YCo in R-3m; r²SCAN+rVV10; exfoliation energy 104.7 meV Å⁻²; exfoliation energy E_exf 343 meV per atom; single-layer electronic density of states at the Fermi energy 0.90 per eV per atom; work function W of the 2D sheet 3.05 eV; net magnetic moment of the monolayer 1.9 μB per formula unit
Bi(NO3)3 in P21/c; r²SCAN+rVV10; exfoliation energy 14.6 meV Å⁻²; exfoliation energy E_exf 17 meV per atom; ionization potential of the 2D sheet 8.69 eV